DFT-PBEsol run on NiAuTe in #216 finished: lowest zone-center optical phonon frequency (negative if imaginary) = 100.2 1/cm
DFT-PBEsol run on SnPbGe4S2Te4 in #8 finished: lowest zone-center optical phonon frequency (negative if imaginary) = 41.08 1/cm
r2SCAN+D3(BJ) run on InGa3P4 in #156 finished: lowest zone-center optical phonon frequency (negative if imaginary) = 53.41 1/cm
HSEsol run on HfTaInAl in #99 finished: lowest zone-center optical phonon frequency (negative if imaginary) = 91.35 1/cm
DFT-PBEsol run on barium acetylide in #15 finished: lowest zone-center optical phonon frequency (negative if imaginary) = 46.03 1/cm
DFT-HSE06 run on CdZn3Se2Te2 in #160, +1.5% uniaxial strain along [11-20] finished: lowest zone-center optical phonon frequency (negative if imaginary) = 30.44 1/cm
DFT-HSE06 run on PdAuZn10 in #12 finished: lowest zone-center optical phonon frequency (negative if imaginary) = 51.37 1/cm
DFT-HSE06 run on CsLiCd3O4 in #8 finished: lowest zone-center optical phonon frequency (negative if imaginary) = 50.33 1/cm
DFT-r2SCAN run on ZrTi2B6 in #166 finished: lowest zone-center optical phonon frequency (negative if imaginary) = 283.7 1/cm
rVV10 run on magnesium thioaluminate in #166 finished: lowest zone-center optical phonon frequency (negative if imaginary) = 58.53 1/cm
DFT-HSE06 run on ZnGa2SiP4 in #121 finished: lowest zone-center optical phonon frequency (negative if imaginary) = 107.7 1/cm
DFT-r2SCAN run on aluminum orthovanadate in #13, at 3 GPa finished: lowest zone-center optical phonon frequency (negative if imaginary) = 136.0 1/cm, average high-frequency dielectric constant = 6.267, long-wavelength refractive index n_∞ averaged over polarisation directions = 2.503
DFT-r2SCAN run on SnB2TiS6 in #148, +1% biaxial strain in the (0001) plane, other dimensions held finished: lowest zone-center optical phonon frequency (negative if imaginary) = 32.86 1/cm
PET-OMat-S (machine-learned potential) run on Rb2LiIrBr6 in #164 finished: lowest zone-center optical phonon frequency (negative if imaginary) = 10.61 1/cm
DFT-HSE06 run on YIrAl4Si2 in #123 finished: lowest zone-center optical phonon frequency (negative if imaginary) = 30.58 1/cm
MACE-MPA-0 (machine-learned potential) run on Rh3CuNi4 in P4/mmm, on the lattice of Rh3CuAl4 finished: lowest zone-center optical phonon frequency (negative if imaginary) = 77.54 1/cm